{"compound": "BaLa₃Se₄", "space_group": "Cmmm", "method": "r2SCAN+rVV10", "mean Bader basin volume V_Bader of Ba [Å^3]": 26.4, "mean Bader basin volume V_Bader of La [Å^3]": 24.1, "mean Bader basin volume V_Bader of Se [Å^3]": 34.7}
{"compound": "CsCmO₂", "space_group": "P6₃/mmc", "method": "r2SCAN meta-GGA", "mean Bader basin volume V_Bader of Cs [Å^3]": 29.8, "average QTAIM atomic volume of Cm [Å^3]": 18.1, "mean Bader basin volume V_Bader of O [Å^3]": 15.6}
{"compound": "Cu₄TiVZn₂", "space_group": "P4/mmm", "method": "r2SCAN meta-GGA", "mean Bader basin volume V_Bader of Ti [Å^3]": 10.1, "mean Bader basin volume V_Bader of V [Å^3]": 10.8, "mean Bader basin volume V_Bader of Cu [Å^3]": 14.0, "mean Bader basin volume V_Bader of Zn [Å^3]": 13.0}
{"compound": "GeSe", "space_group": "Cmcm", "method": "r2SCAN+rVV10", "mean Bader basin volume V_Bader of Ge [Å^3]": 18.9, "mean Bader basin volume V_Bader of Se [Å^3]": 26.5}